DFT results

We ran DFT-r2SCAN on CaFeO2 [P-421m] and found that its r2SCAN BTE mean free path Λ_50 at 50% thermal conductivity accumulation at 300 K is 19.0 nm and its proportion of heat-carrying phonon scattering due to four-phonon interactions in an r2SCAN BTE calculation at 300 K is 8.0 %.